Calculations on Nb(110) on NiSi2(110) (fluorite structure) with r²SCAN+rVV10 (remark: this method failed its lab check) yield a work of separation of 4.07 J/m², a work of adhesion (at most twice the metal's surface energy) of 4.07 J/m² and a contact angle of 50 degrees. Calculations on V_Ru× in tetragonal Sc₃RuAg₂ (space group P4/mmm) (periodic cell with 24 atoms) with SG4 yield a density of states within about 0.4 eV of the Fermi level of 0.836 states/eV per atom.